DFT results

Within r²SCAN+rVV10, Cu3AlNi2 in P3m1 (remark: doubtful; another spin order may be lower) is found to have a total spin moment per formula unit of 0.71 μB.
Within BEEF-vdW, CsRb3Cu2O4 in Amm2 (remark: another spin order may be lower) is found to have a total spin moment per formula unit of 2.0 μB.